Simulation summary

glassy IGO (In:Ga = 78:22) was studied in r2SCAN+rVV10 (remark: a learned potential made the glass), where its Cahill-Pohl minimum thermal conductivity at 300 K equals 0.89 W/(m K), its Cahill-Pohl minimum thermal conductivity at high temperature equals 0.99 W/(m K), its longitudinal speed of sound equals 4.88 km/s and its transverse speed of sound equals 2.48 km/s.

Y2Cl3I3 (P-6) was studied in SG4, where its hole mass (harmonic mean over directions) equals 0.572 m_e.

Within r2SCAN, SrCaFeGeO₆ (F-43m) (on the lattice of SrCaFeSnO6) is found to have a mean distance to the nearest neighbour of 2.113 Å and a mean distance from the Ge site to its 6 nearest neighbours of 1.940 Å.

Within r2SCAN with HSE06 band edges, N on O's site in MgSnO3 (R3c) is found to have a zero phonon line (hole capture at charge -1) of 2.83 eV, a relaxation energy (hole capture at charge -1) of 1.05 eV, a mean phonon energy (hole capture at charge -1) of 55 meV, a lower bound on the Huang Rhys factor (hole capture at charge -1) of 19.2, a classical barrier to nonradiative capture (hole capture at charge -1) of 0.75 eV and an emission peak if radiative (hole capture at charge -1) of 1.78 eV.

Li₃Rh₂Zn (Fddd) was studied in r2SCAN, where its field gradient Vzz (Rh) equals 4.45 ×10²¹ V/m², its field gradient's asymmetry (Rh) equals 0.67, its field gradient Vzz (Zn) equals -5.05 ×10²¹ V/m², its field gradient's asymmetry (Zn) equals 0.45, its quadrupole coupling size (Zn) equals 14.9 MHz and its highest NQR line (Zn) equals 4.31 MHz.

TiNi₂Al₅ (Cm) was studied in r2SCAN, where its lattice constant a equals 18.41 Å, its lattice constant b equals 2.852 Å, its lattice constant c equals 4.291 Å, its density equals 4.468 g/cm³, its mean distance to the nearest neighbour equals 2.502 Å and its β of the conventional cell equals 98.08 °.

Within r2SCAN, a (1 1 0)-oriented orthorhombic LaInO₃ surface (Pnma) (top layer O (out of LaO), then half a layer of O, La (out of LaO) and O) is found to have a surface energy of 1.40 J/m2.

HgCdTe₂ (I-42d) (temperature: 600, bands: hse06, doping: 19) was studied in Boltzmann transport at a constant relaxation time (r2SCAN's bands fitted to HSE06's, with spin-orbit coupling), where its Seebeck coefficient with 10¹⁹ electrons per cm³ at 600 K from the bands alone equals -82 μV/K, its conductivity mass with 10¹⁹ electrons per cm³ at 600 K equals 0.09 mₑ, its complexity factor with 10¹⁹ electrons per cm³ at 600 K equals 0.6, its peak power factor with electrons at 600 K for 10 fs equals 2.1 μW/(cm K²), its peak power factor with electrons at 600 K for 10 fs along the best axis equals 2.2 μW/(cm K²) and its ratio of the best axis's peak power factor with electrons at 600 K to the worst axis's at that doping equals 1.0.

Within r2SCAN, Mg₃AgAl₃Ge₂ (P-62m) is found to have a colour CIELAB (L*) of 81, a colour CIELAB (a*) of 4, a colour CIELAB (b*) of -4 and a colour CIELAB (C*) of 6.

BaPtInSn₂ (Imm2) (+1.6% biaxial strain in the (001) plane) was studied in r2SCAN, where its longest distance from In to its first shell of neighbours equals 2.735 Å and its strain normal to the (001) plane equals -1.523 %.

Within r2SCAN+D3(BJ), Zr2SiPTe2 (P-4m2) (remark: without LO-TO splitting) is found to have a highest zone-center phonon of 374 cm-1.

Within r2SCAN+rVV10, C₅H₉NO₆S (P-1) is found to have an elastic constant (C11) of 69.2 GPa, an elastic constant (C12) of 7.8 GPa, an elastic constant (C13) of 13.3 GPa, an elastic constant (C22) of 25.5 GPa, an elastic constant (C23) of 6.8 GPa and an elastic constant (C33) of 32.7 GPa.

Rb₂NaLiSe₂ (P-4m2) was studied in PBEsol (remark: doubtful), where its mean lattice thermal conductivity at 300 K equals 0.941 W/(m K), its lattice thermal conductivity across the c axis at 300 K equals 0.999 W/(m K), its lattice thermal conductivity along the c axis at 300 K equals 0.825 W/(m K) and its mean lattice thermal conductivity at 300 K with a single isotope of each element equals 0.946 W/(m K).

Within r2SCAN, chalcopyrite CdSiAs₂ (I-42d) is found to have a calculated least direct gap of 1.09 eV. When it is measured, the band gap is 1.6 eV.

Ce2Ni3Os (R-3m) was studied in r2SCAN, where its volume equals 15.8 Å³/atom.

CsZn2TlSb2 (P-3m1) was studied in r2SCAN+rVV10 shifted to the HSE06 gap, where its refractive index at long wavelengths equals 3.56, its electronic permittivity equals 12.6, its refractive index at 589 nm equals 5.05, its birefringence at long wavelengths equals 0.763, its birefringence at 589 nm equals 1.681 and its onset of direct absorption at 1 per μm equals 1.19 eV.

K on Ba's site in BaZn(BO3)F (P-6) was studied in r2SCAN with HSE06 band edges (remark: further charges may be stable), where its unpaired electrons (charge 0) equals 1 and its unpaired electrons (charge -1) equals 0.00.

Within N12, BaPdTe (I41md) is found to have a volume of 28.6 Å³/atom.

Zr₄Ni (P-1) was studied in r2SCAN, where its mean Bader basin volume (Zr) equals 20.6 Å³ and its mean Bader basin volume (Ni) equals 20.2 Å³.

the MoS₂/WSSe vdW heterojunction was studied in r2SCAN+rVV10 with HSE06 band edges, where its electron barrier from the lower sheet into the upper equals -0.809 eV.

KAg2PSe4 (I-42m) was studied in r2SCAN+rVV10, where its electron effective mass equals 0.20 m_e.

Within r2SCAN, Sc₅AuGa₄ (P4/mmm) is found to have a mean Bader basin volume (Sc) of 12.0 Å³, a mean Bader basin volume (Au) of 27.9 Å³ and a mean Bader basin volume (Ga) of 25.1 Å³.

In₃Ga₄P₃Sb₄ (R3m) (at 2 GPa) was studied in PBEsol, where its volume equals 26.3 Å³/atom.

Cu₈SiSe₆ (Pmn2₁) was studied in r2SCAN, where its energy above hull equals 74 meV/atom, its cohesive energy equals 3.58 eV/atom and its density equals 6.31 g/cm³. In experiments on Cu8SiSe6 (phase not stated), the density is 6.27 g/cm³ (theoretical density from X-ray cell).

Ag2ZnGeSSe3 (Cm) was studied in HSE06, where its formation energy equals -0.42 eV/atom.

Within r2SCAN, LaRhSb₂ (P4/nmm) is found to have a volume of 25.3 Å³/atom.

TlSbO₂ (C2/c) was studied in r2SCAN+rVV10, where its mean on site force constant (Tl) equals 56 N/m, its mean on site force constant (Sb) equals 306 N/m and its mean on site force constant (O) equals 164 N/m.

Within SCAN+rVV10, Sr6ZrO8 (Fm-3m) (at 8 GPa) is found to have a volume of 16.1 Å³/atom.

Within r2SCAN with spin–orbit coupling, holes in YBiO3 (C2/m) is found to have a highest power factor over relaxation time (300 K) of 10 ×10¹⁰ W/(m K² s), a highest power factor over relaxation time (600 K) of 18 ×10¹⁰ W/(m K² s) and a highest power factor over relaxation time (900 K) of 24 ×10¹⁰ W/(m K² s).

Electrons in Hg₂SnSiP₄ (I-4) was studied in HSE06 with spin–orbit coupling, where its highest power factor over relaxation time (with a coefficient of at least 100 microvolt per K, 300 K) equals 1.1 ×10¹⁰ W/(m K² s) and its highest power factor over relaxation time (with a coefficient of at least 100 microvolt per K, 600 K) equals 3.7 ×10¹⁰ W/(m K² s).

Within HSE06, a N dopant on an As site in Ti₂Rh₂SbAs (Pm) (site 1a at 0.25 0 0.24) is found to have a transition level above valence band (0/-1) of 0.00 eV, a transition level below conduction band (0/-1) of 1.49 eV, a transition level above valence band (-1/-2) of 0.82 eV, a transition level below conduction band (-1/-2) of 0.67 eV, a transition level above valence band (-2/-3) of 0.86 eV and a transition level below conduction band (-2/-3) of 0.64 eV.

Within r2SCAN, Al₂(CN₂)C (P-4m2) is found to have a formation energy of -0.38 eV/atom.